compound; symmetry; system; functional; ε_static as supplied to AMSET; effective polar optical phonon energy ħω_po [meV]
B2CS; I-42d; -; phonons at Γ and the response to a field (r2SCAN); 8.9; 116
BeHg2Te3; Cc; temperature: 900, bands: hse06, carriers: electrons, doping: 19; phonons at Γ and the response to a field (r2SCAN+rVV10); 17.3; 12